{"compound": "Zn4SeS2Te", "space_group": "I-4, tetragonal", "method": "LDA", "remark": "doubtful: it includes the strain energy of another functional's geometry", "energy of mixing from Zn4Se3Te and Zn4S3Te in the I-42m structure [meV/atom]": -2.079}